Calculated properties

PBEsol run on brannerite-type O₆V₂Zn finished: unit cell volume = 196.3 Å³, number of atoms in the cell = 18
WC run on AlAsBSb (space group Pm, No. 6) finished: cell volume = 168.2 Å³, number of formula units Z = 2, volume per atom = 21.03 Å³
r2SCAN run on NiScSn (space group Pnma, No. 62) finished: unit cell volume (Z = 4) = 215.9 Å³, volume per atom = 17.99 Å³
LDA run on WBiI (space group P-6m2) finished: unit cell volume (6 atoms) = 144.8 Å³